Simulation summary

Crystal, Symmetry, Theory, Remark, Magnetic moment per formula unit [μB]
La2ScFeO6, P4/mmm, SCAN, doubtful; another spin order may be lower, 4.74